Simulation summary

AgGa(Te1−xSx)2 (x = 0.625) (I-42d, #122), random-alloy phase by r2SCAN+rVV10 -> ΔE_mix 34.6 meV/atom, interaction parameter Ω 0.295 eV per shared site, theoretical density 5.38 g/cm3, volume expansion relative to Vegard's rule -0.6 %
Ba2LaNb0.25Bi0.75O6 (C2/m, #12), random-alloy phase by r²SCAN -> ΔE_mix 0.7 meV/atom, interaction parameter Ω 0.040 eV per shared site, theoretical density 6.80 g/cm3, volume expansion relative to Vegard's rule 0.0 %
SrxLa1−xAl4 (x = 0.25) (I4/mmm, #139), random-alloy phase by r²SCAN -> ΔE_mix 3.9 meV/atom, interaction parameter Ω 0.104 eV per shared site, theoretical density 3.63 g/cm3, volume expansion relative to Vegard's rule -0.2 %
Sr2V0.75Sn0.25O4 (I4/mmm), random alloy by r2SCAN+U -> ΔE_mix 5.6 meV/atom, interaction parameter Ω 0.211 eV per shared site, net spin magnetic moment per atom 0.00 Bohr magnetons per atom, theoretical density 5.31 g/cm3, volume expansion relative to Vegard's rule 0.1 %
YPdxNi1−xAl (x = 0.238) (P-62m, #189), random-alloy phase by r²SCAN -> ΔE_mix 3.0 meV/atom, interaction parameter Ω 0.050 eV per shared site, theoretical density 5.56 g/cm3, volume expansion relative to Vegard's rule 0.1 %
DyCoxRu1−xSi (x = 0.25) (Pnma, #62), random-alloy phase by r²SCAN -> ΔE_mix 2.3 meV/atom, interaction parameter Ω 0.037 eV per shared site, net spin magnetization excluding the 4f contribution 0.00 Bohr magnetons per atom, theoretical density 8.95 g/cm3, volume expansion relative to Vegard's rule -0.1 %
(BaxSr1−x)2CuO3 (x = 0.9) (Immm, #71), random-alloy phase by r²SCAN -> ΔE_mix 6.2 meV/atom, interaction parameter Ω 0.206 eV per shared site, net spin magnetic moment per atom 0.00 Bohr magnetons per atom, theoretical density 6.21 g/cm3, volume expansion relative to Vegard's rule 0.1 %
Ni0.746Pd0.254 (Fm-3m), random alloy by r²SCAN -> ΔE_mix 39.6 meV/atom, interaction parameter Ω 0.209 eV per shared site, net spin magnetic moment per atom 0.67 Bohr magnetons per atom, theoretical density 9.97 g/cm3, volume expansion relative to Vegard's rule 2.1 %
ScAgAu3 (I4/m, #87), random-alloy phase by r²SCAN -> ΔE_mix -33.5 meV/atom, interaction parameter Ω -0.223 eV per shared site, theoretical density 13.94 g/cm3, volume expansion relative to Vegard's rule 0.0 %
Ni0.25Fe0.75CO3 (R-3c), random alloy by r2SCAN+U -> ΔE_mix 1.6 meV/atom, interaction parameter Ω 0.043 eV per shared site, net spin magnetic moment per atom 0.00 Bohr magnetons per atom, theoretical density 4.04 g/cm3, volume expansion relative to Vegard's rule 0.0 %
BaTixSn1−xO3 (x = 0.905) (Pm-3m, #221), random-alloy phase by r²SCAN (remark: The cell didn't keep the structure that is given, since the atoms of one kind of site moved 0.12 Å together, so its values are those of a distorted form) -> ΔE_mix -7.2 meV/atom, interaction parameter Ω -0.415 eV per shared site, theoretical density 6.08 g/cm3, volume expansion relative to Vegard's rule 1.8 %
MnCoxNi1−xSi (x = 0.75) (Pnma, #62), random-alloy phase by r²SCAN -> ΔE_mix 10.0 meV/atom, interaction parameter Ω 0.160 eV per shared site, net spin magnetic moment per atom 1.24 Bohr magnetons per atom, theoretical density 6.56 g/cm3, volume expansion relative to Vegard's rule -0.2 %